Simulation summary

When Mo8BS16Br3 in R32 (carriers: electrons, per-atom: 0.05) is calculated with DFT (r2SCAN), the r2SCAN superconducting transition temperature at a doping of 0.05 electrons per atom is 22.2 K, the superconducting Tc from an anisotropic r2SCAN calculation with 0.05 extra electrons/atom is 21.8 K, the r2SCAN electron-phonon coupling constant λ at a doping of 0.05 electrons per atom is 2.04 and the Allen-Dynes logarithmic average frequency ωln for n-type doping of 0.05 carriers per atom, calculated with r2SCAN is 10.9 meV.